Simulation summary

compound  symmetry  method  result
CaMn3Ti4O12  Im-3  r2SCAN  unit cell volume 421.6 Å³; number of formula units Z 2
YPd2Al3  P6/mmm  r²SCAN+SOC  unit cell volume (6 atoms) 104.7 Å³
NaLuTe2  R-3m  r2SCAN  unit cell volume (hexagonal axes) 367.8 Å³; number of atoms in the cell 12
RbZnNiCl6  C2  r²SCAN+U+rVV10  unit cell volume (18 atoms) 480.1 Å³
Ag2PbBeS4  I-4  r²SCAN+rVV10  unit cell volume (Z = 2) 345.4 Å³
TiSn2S2Te3Se  Cm  rev-vdW-DF2  unit cell volume (Z = 2) 488.3 Å³
Li5TaO5  C2/m  r2SCAN  unit cell volume 213.2 Å³; number of atoms in the cell 22
V2Mo3Cr2  C2/m  r2SCAN  unit cell volume (Z = 2) 198.1 Å³
TaCrGaC  P-3m1  r2SCAN  unit cell volume 100.8 Å³; number of formula units Z 2; volume per atom 12.60 Å³
LiPt2Au9  P-3m1  PBEsol  unit cell volume 196.1 Å³; number of atoms in the cell 12; volume per atom 16.34 Å³
Y4Se2S  R-3m  r²SCAN+rVV10  unit cell volume (hexagonal axes, 21 atoms) 518.7 Å³; volume per atom 24.70 Å³
Sr2InGeS5  Cmc2_1  r2SCAN  unit cell volume 854.3 Å³; number of formula units Z 4